Compound  Symmetry  Theory  Result
La3Si4  Cmcm  DFT-r2SCAN  La 5d projected DOS at the Fermi level (states/eV per La atom) 0.59; La 4f projected DOS at the Fermi level (states/eV per La atom) 0.049; Si 3p projected DOS at the Fermi level (states/eV per Si atom) 0.18
La4CoPt  C2/c  DFT-r2SCAN  La 5d projected DOS at the Fermi level (states/eV per La atom) 0.95; La 4f projected DOS at the Fermi level (states/eV per La atom) 0.099; Co 3d projected DOS at the Fermi level (states/eV per Co atom) 0.32; Pt 5d projected DOS at the Fermi level (states/eV per Pt atom) 0.17
LaFe12  I4/mmm, #139  DFT-r2SCAN  La 5d projected DOS at the Fermi level (states/eV per La atom) 0.30; La 4f projected DOS at the Fermi level (states/eV per La atom) 0.12; Fe 3d projected DOS at the Fermi level (states/eV per Fe atom) 0.53
AgPb2Cl6  P42/mnm, #136  r2SCAN+rVV10  Ag 4d projected DOS at the Fermi level (states/eV per Ag atom) 1.21; Pb 6s projected DOS at the Fermi level (states/eV per Pb atom) 0.36; Pb 6p projected DOS at the Fermi level (states/eV per Pb atom) 0.033; Cl 3p projected DOS at the Fermi level (states/eV per Cl atom) 0.57
Y3Ni4P4  Immm, #71  DFT-r2SCAN  Y 4d projected DOS at the Fermi level (states/eV per Y atom) 0.49; Ni 3d projected DOS at the Fermi level (states/eV per Ni atom) 0.45; P 3p projected DOS at the Fermi level (states/eV per P atom) 0.16
Ca2Pt4Ge3As  P-4m2, #115  DFT-r2SCAN  Ca 3d projected DOS at the Fermi level (states/eV per Ca atom) 0.31; Pt 5d projected DOS at the Fermi level (states/eV per Pt atom) 0.31; Ge 4s projected DOS at the Fermi level (states/eV per Ge atom) 0.064; Ge 4p projected DOS at the Fermi level (states/eV per Ge atom) 0.46; As 4s projected DOS at the Fermi level (states/eV per As atom) 0.042; As 4p projected DOS at the Fermi level (states/eV per As atom) 0.24
Hf4CoGa  I422, #97  DFT-r2SCAN  Hf 5d projected DOS at the Fermi level (states/eV per Hf atom) 0.78; Co 3d projected DOS at the Fermi level (states/eV per Co atom) 0.62; Ga 4s projected DOS at the Fermi level (states/eV per Ga atom) 0.015; Ga 4p projected DOS at the Fermi level (states/eV per Ga atom) 0.22
Zr6IrZn3  P21/m, #11  DFT-r2SCAN  Zr 4d projected DOS at the Fermi level (states/eV per Zr atom) 0.94; Ir 5d projected DOS at the Fermi level (states/eV per Ir atom) 0.33; Zn 3d projected DOS at the Fermi level (states/eV per Zn atom) 0.015
Ca7Al10  R-3m, #166  DFT-r2SCAN  Ca 3d projected DOS at the Fermi level (states/eV per Ca atom) 0.30; Al 3p projected DOS at the Fermi level (states/eV per Al atom) 0.22
CrMnCuAu  I-4m2, #119  DFT-r2SCAN  Cr 3d projected DOS at the Fermi level (states/eV per Cr atom) 0.43; Mn 3d projected DOS at the Fermi level (states/eV per Mn atom) 0.33; Cu 3d projected DOS at the Fermi level (states/eV per Cu atom) 0.093; Au 5d projected DOS at the Fermi level (states/eV per Au atom) 0.060
Co2PdSe6  C2/m  r2SCAN+rVV10  Co 3d projected DOS at the Fermi level (states/eV per Co atom) 0.46; Pd 4d projected DOS at the Fermi level (states/eV per Pd atom) 0.13; Se 4p projected DOS at the Fermi level (states/eV per Se atom) 0.30
La3Ni2Ir7  R-3m, #166  DFT-r2SCAN  La 5d projected DOS at the Fermi level (states/eV per La atom) 0.27; La 4f projected DOS at the Fermi level (states/eV per La atom) 0.060; Ni 3d projected DOS at the Fermi level (states/eV per Ni atom) 1.01; Ir 5d projected DOS at the Fermi level (states/eV per Ir atom) 1.02
barium monosilicide  Cmcm, #63  DFT-r2SCAN  Ba 5d projected DOS at the Fermi level (states/eV per Ba atom) 0.32; Si 3p projected DOS at the Fermi level (states/eV per Si atom) 0.094
LaNi2B  P6222, #180  DFT-r2SCAN  La 5d projected DOS at the Fermi level (states/eV per La atom) 0.44; La 4f projected DOS at the Fermi level (states/eV per La atom) 0.096; Ni 3d projected DOS at the Fermi level (states/eV per Ni atom) 0.39; B 2p projected DOS at the Fermi level (states/eV per B atom) 0.42
SrAg8Ga4  I4/mmm, #139  DFT-r2SCAN  Sr 4d projected DOS at the Fermi level (states/eV per Sr atom) 0.47; Ag 4d projected DOS at the Fermi level (states/eV per Ag atom) 0.044; Ga 4s projected DOS at the Fermi level (states/eV per Ga atom) 0.073; Ga 4p projected DOS at the Fermi level (states/eV per Ga atom) 0.34
Y2Rh3Al9  Cmcm, #63  DFT-r2SCAN  Y 4d projected DOS at the Fermi level (states/eV per Y atom) 0.65; Rh 4d projected DOS at the Fermi level (states/eV per Rh atom) 0.29; Al 3p projected DOS at the Fermi level (states/eV per Al atom) 0.22
TaNi6Zn5  Cmmm, #65  DFT-r2SCAN  Ta 5d projected DOS at the Fermi level (states/eV per Ta atom) 0.80; Ni 3d projected DOS at the Fermi level (states/eV per Ni atom) 0.41; Zn 3d projected DOS at the Fermi level (states/eV per Zn atom) 0.008
La2RuSi3  Fmmm  DFT-r2SCAN  La 5d projected DOS at the Fermi level (states/eV per La atom) 0.64; La 4f projected DOS at the Fermi level (states/eV per La atom) 0.094; Ru 4d projected DOS at the Fermi level (states/eV per Ru atom) 1.17; Si 3p projected DOS at the Fermi level (states/eV per Si atom) 0.43
Pr6Fe13Hg  I4/mcm  DFT-r2SCAN  Pr 5d projected DOS at the Fermi level (states/eV per Pr atom) 0.93; Fe 3d projected DOS at the Fermi level (states/eV per Fe atom) 0.52; Hg 5d projected DOS at the Fermi level (states/eV per Hg atom) 0.019
Mg2HfRh4Ga  P4/mmm  DFT-r2SCAN  Hf 5d projected DOS at the Fermi level (states/eV per Hf atom) 0.19; Rh 4d projected DOS at the Fermi level (states/eV per Rh atom) 0.22; Ga 4s projected DOS at the Fermi level (states/eV per Ga atom) 0.009; Ga 4p projected DOS at the Fermi level (states/eV per Ga atom) 0.19
MgNi2Al2  P4/mbm  DFT-r2SCAN  Ni 3d projected DOS at the Fermi level (states/eV per Ni atom) 0.35; Al 3p projected DOS at the Fermi level (states/eV per Al atom) 0.26
LuCu3Al2  Cmmm, #65  DFT-r2SCAN  Lu 5d projected DOS at the Fermi level (states/eV per Lu atom) 0.68; Lu 4f projected DOS at the Fermi level (states/eV per Lu atom) 0.002; Cu 3d projected DOS at the Fermi level (states/eV per Cu atom) 0.10; Al 3p projected DOS at the Fermi level (states/eV per Al atom) 0.36
Mg2CuAuAs2  Pm, #6  DFT-r2SCAN  Cu 3d projected DOS at the Fermi level (states/eV per Cu atom) 0.011; Au 5d projected DOS at the Fermi level (states/eV per Au atom) 0.009; As 4s projected DOS at the Fermi level (states/eV per As atom) 0.006; As 4p projected DOS at the Fermi level (states/eV per As atom) 0.038
CuAuAl4  P4/mmm  DFT-r2SCAN  Cu 3d projected DOS at the Fermi level (states/eV per Cu atom) 0.048; Au 5d projected DOS at the Fermi level (states/eV per Au atom) 0.049; Al 3p projected DOS at the Fermi level (states/eV per Al atom) 0.30
La6Sn2Ge  Amm2, #38  DFT-r2SCAN  La 5d projected DOS at the Fermi level (states/eV per La atom) 0.79; La 4f projected DOS at the Fermi level (states/eV per La atom) 0.084; Sn 5s projected DOS at the Fermi level (states/eV per Sn atom) 0.007; Sn 5p projected DOS at the Fermi level (states/eV per Sn atom) 0.21; Ge 4s projected DOS at the Fermi level (states/eV per Ge atom) 0.019; Ge 4p projected DOS at the Fermi level (states/eV per Ge atom) 0.21
Chevrel phase TbMo6Se8  -  DFT-r2SCAN  Tb 5d projected DOS at the Fermi level (states/eV per Tb atom) 0.21; Mo 4d projected DOS at the Fermi level (states/eV per Mo atom) 0.83; Se 4p projected DOS at the Fermi level (states/eV per Se atom) 0.27
Sr3YIr8  R3m, #160  DFT-r2SCAN  Sr 4d projected DOS at the Fermi level (states/eV per Sr atom) 0.11; Y 4d projected DOS at the Fermi level (states/eV per Y atom) 0.17; Ir 5d projected DOS at the Fermi level (states/eV per Ir atom) 0.96
WFeIr2  Pmmm, #47  DFT-r2SCAN  W 5d projected DOS at the Fermi level (states/eV per W atom) 0.50; Fe 3d projected DOS at the Fermi level (states/eV per Fe atom) 0.72; Ir 5d projected DOS at the Fermi level (states/eV per Ir atom) 0.43
Mg2NiGa6  C2/m, #12  DFT-r2SCAN  Ni 3d projected DOS at the Fermi level (states/eV per Ni atom) 0.44; Ga 4s projected DOS at the Fermi level (states/eV per Ga atom) 0.094; Ga 4p projected DOS at the Fermi level (states/eV per Ga atom) 0.26
Y2ZnSe  Cmcm, #63  DFT-r2SCAN  Y 4d projected DOS at the Fermi level (states/eV per Y atom) 1.00; Zn 3d projected DOS at the Fermi level (states/eV per Zn atom) 0.021; Se 4p projected DOS at the Fermi level (states/eV per Se atom) 0.066
FeNi6Ag  P4/mmm, #123  DFT-r2SCAN  Fe 3d projected DOS at the Fermi level (states/eV per Fe atom) 0.27; Ni 3d projected DOS at the Fermi level (states/eV per Ni atom) 0.79; Ag 4d projected DOS at the Fermi level (states/eV per Ag atom) 0.18
Ni3Zn4  P63/m, #176  DFT-r2SCAN  Ni 3d projected DOS at the Fermi level (states/eV per Ni atom) 0.68; Zn 3d projected DOS at the Fermi level (states/eV per Zn atom) 0.011